Simulation summary

r2SCAN predicts that Sr2Sc7Hf2In3C3O2 in Pmm2 (remark: the magnetic order is undecided) has a total magnetic moment of 0.44 μB per formula unit.
HSE06 gives Ti3Au2In in P4/mmm (remark: doubtful; other calculations of this phase find no net moment) a total magnetic moment of 2.85 μB per formula unit.
WC predicts that HfCoNiSi2 in I-4m2 has a total magnetic moment of 0.00 μB per formula unit.
r2SCAN predicts that Rb2VI5Br in I4mm (remark: another spin order may be lower) has a total magnetic moment of 1.00 μB per formula unit.
r2SCAN predicts that SrBiRhO6 in P-31c has a total magnetic moment of 0.00 μB per formula unit.
r2SCAN predicts that YMoO3 in Pnma (remark: not the ground state) has a total magnetic moment of 3.0 μB per formula unit.
r2SCAN predicts that Ca3ScSe4 in Cmmm has a total magnetic moment of 0.2 μB per formula unit.
r²SCANh gives Mg16Sn15AsO48 in R3 (remark: the magnetic order is undecided) a total magnetic moment of 1.00 μB per formula unit.
r2SCAN gives Sn2FeTaO6 in Fm-3m (remark: not the ground state) a total magnetic moment of 5.0 μB per formula unit.